Simulation summary

crystal	space group	functional	result
CsGdTe4	P4/nbm	r2SCAN+rVV10	average partial charge on cesium by Bader partitioning 0.77 e; average partial charge on gadolinium by Bader partitioning 1.71 e; average partial charge on tellurium by Bader partitioning -0.62 e
Li3PaSe4	P2/c	DFT-r2SCAN	average partial charge on lithium by Bader partitioning 0.91 e; average partial charge on protactinium by Bader partitioning 2.17 e; average partial charge on selenium by Bader partitioning -1.22 e
rhombohedral RbKBr2	R-3m, no. 166	r2SCAN+rVV10	average partial charge on rubidium by Bader partitioning 0.83 e; average partial charge on potassium by Bader partitioning 0.84 e; average partial charge on bromine by Bader partitioning -0.84 e
orthorhombic Y2Ge	Cmcm, no. 63	DFT-r2SCAN	average partial charge on yttrium by Bader partitioning 1.17 e; average partial charge on germanium by Bader partitioning -2.34 e
tetragonal Sc2CrAlC	P4/mmm, no. 123	DFT-r2SCAN	average partial charge on scandium by Bader partitioning 1.54 e; average partial charge on chromium by Bader partitioning 0.41 e; average partial charge on aluminum by Bader partitioning -1.37 e; average partial charge on carbon by Bader partitioning -2.12 e
hexagonal PbTa3S6	P6_3/mcm, no. 193	DFT-r2SCAN	average partial charge on lead by Bader partitioning 1.16 e; average partial charge on tantalum by Bader partitioning 1.72 e; average partial charge on sulfur by Bader partitioning -1.05 e
ScGa2MoO6	C2/c	r2SCAN+U	average partial charge on scandium by Bader partitioning 2.11 e; average partial charge on gallium by Bader partitioning 1.94 e; average partial charge on molybdenum by Bader partitioning 2.00 e; average partial charge on oxygen by Bader partitioning -1.33 e
Cs2Hg2NiBr8	P-1	r2SCAN+U+rVV10	average partial charge on cesium by Bader partitioning 0.84 e; average partial charge on mercury by Bader partitioning 0.71 e; average partial charge on nickel by Bader partitioning 1.00 e; average partial charge on bromine by Bader partitioning -0.51 e
orthorhombic Ir3Ge4	Pnma, no. 62	DFT-r2SCAN	average partial charge on iridium by Bader partitioning -0.75 e; average partial charge on germanium by Bader partitioning 0.57 e
MnPt3	I4/mmm	DFT-r2SCAN	average partial charge on manganese by Bader partitioning 1.12 e; average partial charge on platinum by Bader partitioning -0.37 e
orthorhombic RbCeAuSe3	Cmcm, no. 63	r2SCAN+rVV10	average partial charge on rubidium by Bader partitioning 0.81 e; average partial charge on cerium by Bader partitioning 1.83 e; average partial charge on gold by Bader partitioning -0.16 e; average partial charge on selenium by Bader partitioning -0.83 e
L12 LuPt3	-	DFT-r2SCAN	average partial charge on lutetium by Bader partitioning 1.76 e; average partial charge on platinum by Bader partitioning -0.59 e
monoclinic Cd(BF4)2	C2/c, no. 15	DFT-r2SCAN	average partial charge on cadmium by Bader partitioning 1.60 e; average partial charge on boron by Bader partitioning 2.52 e; average partial charge on fluorine by Bader partitioning -0.83 e
triclinic ZnMn3O10	P1, no. 1	r2SCAN+U+rVV10	average partial charge on zinc by Bader partitioning 1.36 e; average partial charge on manganese by Bader partitioning 2.00 e; average partial charge on oxygen by Bader partitioning -0.74 e
wadeite-type Tl2TiSi3O9	-	DFT-r2SCAN	average partial charge on thallium by Bader partitioning 0.83 e; average partial charge on titanium by Bader partitioning 2.47 e; average partial charge on silicon by Bader partitioning 3.33 e; average partial charge on oxygen by Bader partitioning -1.57 e
trigonal Ra3Gd2MoO9	P-3m1, no. 164	DFT-r2SCAN	average partial charge on radium by Bader partitioning 1.62 e; average partial charge on gadolinium by Bader partitioning 2.09 e; average partial charge on molybdenum by Bader partitioning 2.87 e; average partial charge on oxygen by Bader partitioning -1.32 e
orthorhombic Ba3Ag2Ga9	Immm, no. 71	DFT-r2SCAN	average partial charge on barium by Bader partitioning 1.17 e; average partial charge on silver by Bader partitioning -0.34 e; average partial charge on gallium by Bader partitioning -0.31 e
orthorhombic RbSrPO4	Pnma, no. 62	DFT-r2SCAN	average partial charge on rubidium by Bader partitioning 0.85 e; average partial charge on strontium by Bader partitioning 1.69 e; average partial charge on phosphorus by Bader partitioning 3.84 e; average partial charge on oxygen by Bader partitioning -1.60 e
monoclinic Y2CuZn2	C2/m, no. 12	DFT-r2SCAN	average partial charge on yttrium by Bader partitioning 1.53 e; average partial charge on copper by Bader partitioning -0.93 e; average partial charge on zinc by Bader partitioning -1.07 e
orthorhombic CoO2	Pnnm, no. 58	r2SCAN+U	average partial charge on cobalt by Bader partitioning 1.61 e; average partial charge on oxygen by Bader partitioning -0.81 e
tetragonal Ca4MgAg3	P4/mmm, no. 123	DFT-r2SCAN	average partial charge on calcium by Bader partitioning 1.30 e; average partial charge on magnesium by Bader partitioning -0.57 e; average partial charge on silver by Bader partitioning -1.54 e
osarsite (OsAsS)	-	DFT-r2SCAN	average partial charge on osmium by Bader partitioning 0.37 e; average partial charge on arsenic by Bader partitioning 0.15 e; average partial charge on sulfur by Bader partitioning -0.52 e
Ca5SnSe6	C2/m	r2SCAN+rVV10	average partial charge on calcium by Bader partitioning 1.50 e; average partial charge on tin by Bader partitioning 0.97 e; average partial charge on selenium by Bader partitioning -1.41 e
Co3CuAl4	P4/mmm	DFT-r2SCAN	average partial charge on cobalt by Bader partitioning -2.12 e; average partial charge on copper by Bader partitioning -1.31 e; average partial charge on aluminum by Bader partitioning 1.92 e